[r²SCAN+rVV10] Cu₂InGaS₄ (I4̄): magnetic moment = 0.00 μB per formula unit
[PBEsol] TiPd3 (I4/mmm): magnetic moment = 0.00 μB per formula unit
[r2SCAN] CaMgO₂ (Pmmn): magnetic moment = 0.00 μB per formula unit
[r2SCAN] CoGa₆O (P1̄): magnetic moment = 0.00 μB per formula unit
[r2SCAN] SrRh₂Sb₂ (P4/nmm) (remark: the magnetic order is undecided): magnetic moment = 0.00 μB per formula unit
[r2SCAN] K₅Li₅Tl₂Ba₅Zn₆GeF₃₆ (Cm): magnetic moment = 0.00 μB per formula unit
[HSE06] LiTm2AsS2 (P-3m1) (remark: 4f moments left out): magnetic moment = 0.00 μB per formula unit
[PBEsol+SOC] BaScCoO₆ (P312) (remark: another spin order may be lower): magnetic moment = 4.00 μB per formula unit
[PBEsol] Mn3Co5Ni2 (P3m1) (remark: doubtful; another spin order may be lower): magnetic moment = 5.14 μB per formula unit
[PBEsol] ScNiP (Pnma): magnetic moment = 0.00 μB per formula unit
[r2SCAN] TaW₃ (Fm3̄m): magnetic moment = 0.00 μB per formula unit
[r²SCAN+rVV10] CdAl₂Br₈ (Pc): magnetic moment = 0.00 μB per formula unit
[r2SCAN] W₇Mo₈Co (Pm3̄m): magnetic moment = 0.00 μB per formula unit
[r²SCAN+rVV10] CsGa₃Th₃Te₃ (P3̄1m): magnetic moment = 0.00 μB per formula unit
[r²SCAN+rVV10] PbPtO₂ (Pccm): magnetic moment = 0.00 μB per formula unit
[r2SCAN] Mg₃Pt₄Al (P4/mmm): magnetic moment = 0.00 μB per formula unit